First-principles data

Compound & Space group & Case & Theory & Remark & Result \\
\hline
Ta₂Ni₃S₈ (tantalum nickel sulfide) & Pbam & T/K = 600 & DFT-r2SCAN & - & median speed of the phonons responsible for heat conduction along the hardest heat-flow direction 1.7 km s⁻¹; median phonon lifetime (heat-carrying modes, minimum-κ direction) 43 ps \\
ordered ZnGe₀.₅Si₀.₅N₂ & I4̄ & - & DFT-r2SCAN & - & second-order elastic constant C16 1.4 GPa \\
GeO & Pca21 & H substituting for O, 1 in 16 & DFT-HSE06 & - & calculated energy separation between the highest filled and lowest empty states 1.032 eV; total magnetization of the cell 1 μ_B; max. atomic spin moment ms 0.123 μ_B \\
YAl₂Ge₂ (yttrium aluminum germanide) & P3̄m1 & - & DFT-r2SCAN & - & σ_abs/V for a small spherical nanoparticle in water at λ = 400–700 nm 11 μm²/μm³; σ_abs/V for a small spherical nanoparticle in water at λ = 700–1350 nm 7.9 μm²/μm³ \\
Ba₃PtV₄(PO₄)₈ & P1 & - & r2SCAN+U & - & mass density 3.94 g/cm³; formation energy with respect to competing phases 33 meV/atom \\
magnesium selenate & Cmcm & Al_Mg, at the chemical potentials of the host's decomposition phases & r2SCAN with HSE06 band edges & - & defect formation energy ΔHD,q (q = +1, EF = EV) -1.38 eV; defect formation energy ΔHD,q (q = -1, EF = EV) 7.05 eV \\
Zr₄CN₃ & R3̄m & - & r2SCAN+rVV10 & - & net spin moment 0.00 μ_B/atom \\
glaserite-type K3Na(SeO4)2 & P-3m1 & - & DFT-r2SCAN & - & heat of formation -1.54 eV/atom \\
La₂ReOs₂B₅ (lanthanum rhenium osmium boride) & C2 & - & DFT-r2SCAN & - & density of states at the Fermi level 0.19 per eV per atom \\
Ca₂Ti₂SnO₈ (calcium titanium tin oxide) & C2/m & ε_[001] = -3%, uniaxial & HSE06+BSE & - & Eb (lowest direct exciton) 1.130 eV; lowest dipole-allowed exciton energy 3.929 eV; real part of the complex refractive index at 589 nm with excitonic effects 2.127 \\
SrAu4Sn12 & Im-3 & - & DFT-r2SCAN & - & Vzz(Sr) 0.00 ×10²¹ V/m²; Vzz(Sn) -7.05 ×10²¹ V/m²; EFG asymmetry (Sn) 0.69 \\
Ba₂LaTaO₆ (barium lanthanum tantalum oxide) & R3̄ & biaxially strained by +1.2% in the (101̄0) plane & MACE-MPA-0 (machine-learned potential) & - & softest optical mode frequency at q = 0 (negative if unstable) 59.01 1/cm \\
10H-silicon carbide & P3m1 & T/K = 600 & DFT-r2SCAN & - & a-axis lattice thermal conductivity 140 W/m·K; lattice thermal conductivity κl in the b direction 140 W/m·K; lattice thermal conductivity along the c axis 97 W/m·K \\
YNiMn intermetallic & Pmma & - & WC & doubtful: it includes the strain energy of another functional's geometry & heat of formation -0.08 eV/atom \\
monosodium phosphoramidate & P6₃ & electrons & HSE06 with spin–orbit coupling & - & thermopower S with 1e+18 carriers/cm³ at 300 K -405 μV/K; thermopower S with 1e+19 carriers/cm³ at 300 K -214 μV/K; thermopower S with 1e+20 carriers/cm³ at 300 K -69 μV/K \\
F-43m NbRuSb(100) on Cmcm SnSe(010) & - & - & r2SCAN+rVV10 with HSE06 band edges & - & valence band offset ΔEv (positive if lower in SnSe) -0.144 eV; conduction band offset ΔEc (positive if lower in SnSe) 0.360 eV \\